{"compound": "rhombohedral CuLaO3", "system": "-1% [0001] uniaxial strain", "method": "PBEsol+DMFT", "Sommerfeld coefficient [mJ/(mol K²)]": 3.685}
{"compound": "Nb2Hf4C3S3", "space_group": "C2/c, no. 15", "method": "DFT-r2SCAN", "energy above the convex hull [meV/atom]": 3, "cohesive energy [eV/atom]": 7.14, "density of states at the Fermi level [per eV per atom]": 0.35, "unenhanced Sommerfeld coefficient γ [mJ/(mol K²)]": 9.8, "density [g/cm3]": 9.85, "formation enthalpy with spin-orbit coupling [eV/atom]": -1.307}
{"compound": "Ga2Ag5Mg2", "space_group": "C2/c, no. 15", "method": "DFT-r2SCAN", "energy above the convex hull [meV/atom]": 50, "cohesive energy [eV/atom]": 2.67, "density of states at the Fermi level [per eV per atom]": 0.27, "unenhanced Sommerfeld coefficient γ [mJ/(mol K²)]": 5.67, "density [g/cm3]": 7.51}
{"compound": "AlTi3C", "space_group": "Pm-3m, no. 221", "method": "PBEsol+DMFT", "Sommerfeld coefficient [mJ/(mol K²)]": 7.585}
{"compound": "Al2CuCo3", "space_group": "P4mm, no. 99", "system": "+3% (001) biaxial strain", "method": "PBEsol+DMFT", "Sommerfeld coefficient [mJ/(mol K²)]": 47.802}
{"compound": "GaRh2Ta(110) surface", "space_group": "P4/mmm, no. 123", "system": "thickness t = 4.1 Å", "method": "PBEsol+DMFT", "Sommerfeld coefficient [mJ/(mol K²)]": 7.276}
{"compound": "CaCu5-type Cu5La", "space_group": "P6/mmm, no. 191", "method": "DFT-r2SCAN", "energy above the convex hull [meV/atom]": 0.0, "cohesive energy [eV/atom]": 4.04, "density of states at the Fermi level [per eV per atom]": 0.61, "unenhanced Sommerfeld coefficient γ [mJ/(mol K²)]": 8.70, "density [g/cm3]": 8.13, "experiment": "Sommerfeld coefficient = 14.4 mJ/(mol K²) (Haucke compound, polycrystal, low-temperature calorimetry)"}
{"compound": "CaPd4Al8", "space_group": "I4/mmm", "method": "DFT-r2SCAN", "energy above the convex hull [meV/atom]": 33, "cohesive energy [eV/atom]": 4.33, "density of states at the Fermi level [per eV per atom]": 0.26, "unenhanced Sommerfeld coefficient γ [mJ/(mol K²)]": 7.9, "density [g/cm3]": 5.39}
{"compound": "langasite-type Ba3Co3TeO14P2", "method": "r²SCAN+U", "S_vib at 50 K [J/(mol K)]": 53, "S_vib at 100 K [J/(mol K)]": 161, "S_vib at 200 K [J/(mol K)]": 352, "S_vib at 298 K [J/(mol K)]": 504, "S_vib at 600 K [J/(mol K)]": 837, "S_vib at 1000 K [J/(mol K)]": 1111}
{"compound": "Al3PtCa2", "space_group": "R-3m, no. 166", "method": "DFT-r2SCAN", "energy above the convex hull [meV/atom]": 66, "cohesive energy [eV/atom]": 4.12, "density of states at the Fermi level [per eV per atom]": 0.43, "unenhanced Sommerfeld coefficient γ [mJ/(mol K²)]": 6.06, "density [g/cm3]": 5.00, "formation enthalpy with spin-orbit coupling [eV/atom]": -0.672}
{"compound": "Y3Sc", "space_group": "Pmm2", "method": "DFT-r2SCAN", "energy above the convex hull [meV/atom]": 35, "cohesive energy [eV/atom]": 4.06, "density of states at the Fermi level [per eV per atom]": 0.89, "unenhanced Sommerfeld coefficient γ [mJ/(mol K²)]": 8.36, "density [g/cm3]": 4.11}
{"compound": "BaTiO3 glass", "method": "r²SCAN+rVV10", "remark": "a learned potential made the glass", "lattice vibrational entropy at room temperature [k_B per atom]": 2.92, "zero-point energy per atom [meV/atom]": 61.2}
{"compound": "ZnCoMg2", "space_group": "Imm2, no. 44", "method": "DFT-r2SCAN", "energy above the convex hull [meV/atom]": 95, "cohesive energy [eV/atom]": 2.38, "density of states at the Fermi level [per eV per atom]": 0.30, "unenhanced Sommerfeld coefficient γ [mJ/(mol K²)]": 2.80, "density [g/cm3]": 4.48}
{"compound": "Zr2Sb", "space_group": "C2/m, no. 12", "method": "DFT-r2SCAN", "energy above the convex hull [meV/atom]": 13, "cohesive energy [eV/atom]": 5.37, "density of states at the Fermi level [per eV per atom]": 0.52, "unenhanced Sommerfeld coefficient γ [mJ/(mol K²)]": 3.72, "density [g/cm3]": 7.43, "formation enthalpy with spin-orbit coupling [eV/atom]": -0.731}
{"compound": "amorphous Si91Y9 oxynitride with 17% N", "method": "r²SCAN+rVV10", "remark": "a learned potential made the glass", "lattice vibrational entropy at room temperature [k_B per atom]": 1.65, "zero-point energy per atom [meV/atom]": 103}
{"compound": "Pd8Au2In", "space_group": "C2/m", "method": "DFT-r2SCAN", "energy above the convex hull [meV/atom]": 0.0, "cohesive energy [eV/atom]": 4.06, "density of states at the Fermi level [per eV per atom]": 0.80, "unenhanced Sommerfeld coefficient γ [mJ/(mol K²)]": 20.9, "density [g/cm3]": 13.04, "formation enthalpy with spin-orbit coupling [eV/atom]": -0.240}
{"compound": "Ta3V", "space_group": "P4/mmm, no. 123", "method": "PBEsol+DMFT", "Sommerfeld coefficient [mJ/(mol K²)]": 18.464}
{"compound": "CuLaSrN2", "space_group": "Cmcm, no. 63", "method": "PET-MAD, harmonic, at constant volume, on a structure that the potential relaxed and DFT didn't", "constant-volume heat capacity CV at 298 K (MLIP, harmonic approximation) [J/(mol K)]": 109.0}
{"compound": "FeMnTiGe", "space_group": "F-43m, no. 216", "method": "DFT-r2SCAN", "energy above the convex hull [meV/atom]": 184, "cohesive energy [eV/atom]": 4.37, "density of states at the Fermi level [per eV per atom]": 0.47, "unenhanced Sommerfeld coefficient γ [mJ/(mol K²)]": 4.44, "density [g/cm3]": 7.03}
{"compound": "GaAuMgCa", "space_group": "Cmc2_1, no. 36", "method": "DFT-r2SCAN", "energy above the convex hull [meV/atom]": 49, "cohesive energy [eV/atom]": 3.11, "density of states at the Fermi level [per eV per atom]": 0.39, "unenhanced Sommerfeld coefficient γ [mJ/(mol K²)]": 3.68, "density [g/cm3]": 6.43, "formation enthalpy with spin-orbit coupling [eV/atom]": -0.613}
{"compound": "SnFe8Ta3", "space_group": "R3m, no. 160", "method": "PBEsol+DMFT", "Sommerfeld coefficient [mJ/(mol K²)]": 130.7}
{"compound": "VZr2Te6", "space_group": "C2/m, no. 12", "method": "PBEsol+DMFT", "Sommerfeld coefficient [mJ/(mol K²)]": 87.444}
{"compound": "NiCoV2Nb2", "space_group": "Amm2, no. 38", "method": "DFT-r2SCAN", "energy above the convex hull [meV/atom]": 24, "cohesive energy [eV/atom]": 5.41, "density of states at the Fermi level [per eV per atom]": 0.93, "unenhanced Sommerfeld coefficient γ [mJ/(mol K²)]": 13.08, "density [g/cm3]": 8.10}
{"compound": "Ti2Sc2N3", "space_group": "C2/m, no. 12", "method": "DFT-r2SCAN", "energy above the convex hull [meV/atom]": 41, "cohesive energy [eV/atom]": 6.37, "density of states at the Fermi level [per eV per atom]": 0.38, "unenhanced Sommerfeld coefficient γ [mJ/(mol K²)]": 6.30, "density [g/cm3]": 4.50}
{"compound": "Mg3Ru2PtSn3", "space_group": "P-62m", "method": "DFT-r2SCAN", "energy above the convex hull [meV/atom]": 80, "cohesive energy [eV/atom]": 3.99, "density of states at the Fermi level [per eV per atom]": 0.42, "unenhanced Sommerfeld coefficient γ [mJ/(mol K²)]": 8.82, "density [g/cm3]": 8.60, "formation enthalpy with spin-orbit coupling [eV/atom]": -0.298}
{"compound": "La2Mg3Ni2Al", "space_group": "Cm", "method": "DFT-r2SCAN", "energy above the convex hull [meV/atom]": 17, "cohesive energy [eV/atom]": 3.55, "density of states at the Fermi level [per eV per atom]": 0.43, "unenhanced Sommerfeld coefficient γ [mJ/(mol K²)]": 8.00, "density [g/cm3]": 4.81}
{"compound": "Ga2In2Mg3", "space_group": "P-1, no. 2", "method": "DFT-r2SCAN", "energy above the convex hull [meV/atom]": 94, "cohesive energy [eV/atom]": 2.29, "density of states at the Fermi level [per eV per atom]": 0.35, "unenhanced Sommerfeld coefficient γ [mJ/(mol K²)]": 5.81, "density [g/cm3]": 4.84}
{"compound": "PdBr2", "space_group": "C2/c, no. 15", "method": "r²SCAN+rVV10", "S_vib at 50 K [J/(mol K)]": 24.6, "S_vib at 100 K [J/(mol K)]": 54.6, "S_vib at 200 K [J/(mol K)]": 97.5, "S_vib at 298 K [J/(mol K)]": 125.4, "S_vib at 600 K [J/(mol K)]": 176.4, "S_vib at 1000 K [J/(mol K)]": 214.2, "experiment": "PdBr2 (monoclinic, P21/c): standard entropy = 140 J/(mol K)"}
{"compound": "CdBaP2O7", "space_group": "P-1, no. 2", "method": "DFT-r2SCAN", "heat capacity at 50 K and constant volume [J/(mol K)]": 44, "heat capacity at 100 K and constant volume [J/(mol K)]": 92, "heat capacity at 200 K and constant volume [J/(mol K)]": 151, "heat capacity at 298 K and constant volume [J/(mol K)]": 187, "heat capacity at 600 K and constant volume [J/(mol K)]": 240, "heat capacity at 1000 K and constant volume [J/(mol K)]": 260}
{"compound": "Pd8SbTe2", "space_group": "C2/m, no. 12", "method": "DFT-r2SCAN", "energy above the convex hull [meV/atom]": 32, "cohesive energy [eV/atom]": 3.95, "density of states at the Fermi level [per eV per atom]": 0.38, "unenhanced Sommerfeld coefficient γ [mJ/(mol K²)]": 10.0, "density [g/cm3]": 10.78, "formation enthalpy with spin-orbit coupling [eV/atom]": -0.309}
{"compound": "PtAgMg2Sb2", "space_group": "P-4m2, no. 115", "method": "DFT-PBEsol", "αV/3 (300 K) [ppm/K]": 12.97, "Grüneisen parameter at room temperature": 1.716, "Cp at room temperature [J/(mol K)]": 146.58, "third-law entropy at 298.15 K [J/(mol K)]": 221.28}
{"compound": "RhNiZn2", "space_group": "Fm-3m", "system": "(110) surface, 6.2 Å film", "method": "PBEsol+DMFT", "Sommerfeld coefficient [mJ/(mol K²)]": 8.176}